Calculated properties

crystal	functional	interface energy [J/m²]
Hf₅Si₃ contact to Si(110), with interfacial Ba	r²SCAN	0.93
TaPt₂ contact to CdTe(001)	r²SCAN	1.21
Lu contact to Si(110)	r²SCAN	-1.47
Ca contact to AlSb(001)	r²SCAN	-2.48